Simulation summary

Rb2BaGeBr6 (space group P21/c) was studied in r2SCAN+rVV10, where its field gradient Vzz (Rb) equals -1.99 ×10²¹ V/m², its field gradient's asymmetry (Rb) equals 0.39, its quadrupole coupling size (Rb) equals 6.42 MHz, its highest NQR line (Rb) equals 3.29 MHz, its field gradient Vzz (Ba) equals 1.56 ×10²¹ V/m² and its field gradient's asymmetry (Ba) equals 0.06. Within r2SCAN+rVV10, C9H10N2O5 (space group P-1) is found to have an energy above hull of 172 meV/atom, a cohesive energy of 4.96 eV/atom and a density of 1.64 g/cm³. Au12InSi (space group R-3) was studied in DFT-PBEsol, where its density equals 17.18 g/cm³, its mean distance to the nearest neighbour equals 2.642 Å, its lattice constant a equals 11.86 Å, its lattice constant c equals 5.965 Å, its mean distance from Si to its 8 nearest neighbours equals 2.605 Å and its mean distance from In to its 8 nearest neighbours equals 2.908 Å. Within DFT-PBEsol, Rb2Sb2STeSe2 (space group P1) is found to have a shear modulus (Hill average) of 5.64 GPa, a Young's modulus (Hill average) of 14.79 GPa, a highest zone-centre vibration of the computed cell of 318.9 cm⁻¹, a Poisson's ratio (Hill average) of 0.312, a longitudinal speed of sound in a polycrystal of 2.221 km/s and a transverse speed of sound in a polycrystal of 1.161 km/s. Ni5PdSe12 (space group C2/m) was studied in r2SCAN+rVV10, where its states at the Fermi level equals 0.40 per eV per atom. BaPdPt2In4 (space group R-3m) was studied in DFT (r2SCAN), where its elastic constant (C11) equals 141 GPa, its elastic constant (C12) equals 65.6 GPa, its elastic constant (C13) equals 38.2 GPa, its elastic constant (C33) equals 79.6 GPa, its elastic constant (C44) equals 31.0 GPa and its elastic constant (C14) equals -21.1 GPa. Hg2Mg4SeTe5 (space group P3m1) was studied in DFT (r2SCAN), where its lowest optical phonon at the zone centre (negative if imaginary) equals 15.91 cm⁻¹. ScRhAu (space group P63/mmc) was studied in DFT (r2SCAN), where its resistivity times mean free path along worst axis equals 13.4 ×10⁻¹⁶ Ω m². K2RuW3O12 (space group R-3m) was studied in DFT (r2SCAN), where its electrons per atom (filled shells, K 3p) equals 6.0, its band centre from the valence band top (filled shells, K 3p) equals -14.24 eV, its electrons per atom (filled shells, Ru 4d) equals 5.7, its band centre from the valence band top (filled shells, Ru 4d) equals -4.16 eV, its electrons per atom (filled shells, W 5d) equals 3.1 and its band centre from the valence band top (filled shells, W 5d) equals -6.33 eV. Within r2SCAN with HSE06 band edges, V_Ge in Ge3O4 (space group P42/mbc) (Wyckoff position 8h (0.15, 0.17, 0), at the chemical potential limit most favourable to the defect) (remark: further charges may be stable) is found to have a formation energy with Fermi level at valence band top (charge -2) of 3.99 eV. Sc2SnO5 (space group Cmc21) was studied in DFT-PBEsol, where its calculated smallest direct gap equals 2.278 eV. Within r2SCAN+rVV10, Sr6Sb3O2 (space group I4/mmm) is found to have a width of hyperbolic range of 0.00 eV and a mean interband ε2 from 800 to 2500 nm of 3.8. Na3YSc2Te6 (space group C2/m) was studied in r2SCAN+rVV10, where its electrons per atom (filled shells, Y 4d) equals 1.9, its electrons per atom (filled shells, Sc 3d) equals 1.6, its electrons per atom (filled shells, Te 5s) equals 1.8, its band centre from the valence band top (filled shells, Te 5s) equals -10.54 eV, its electrons per atom (filled shells, Te 5p) equals 4.9 and its band centre from the valence band top (filled shells, Te 5p) equals -2.11 eV. AgNi(CO3)2(110) surface (space group C2/c) (terminated by half a plane of O, with half a plane of O and C beneath, from the bulk band edges) was studied in r2SCAN+U, where its surface ionization energy equals 7.0 eV. Ag2GaBSe4 (space group I-4) was studied in an optimally tuned hybrid with spin-orbit coupling, where its calculated band gap equals 2.2 eV. Within DFT-PBEsol, D022 TaPt3 (space group I4/mmm) is found to have a density of states within about 0.2 eV of the Fermi level of 0.392 states/eV per atom, a mean Fermi velocity of 5.279 10⁵ m/s, a shear modulus (Hill average) of 125.6 GPa, a Young's modulus (Hill average) of 329.9 GPa, an elastic constant C11 of 405.8 GPa and an elastic constant C12 of 245.2 GPa.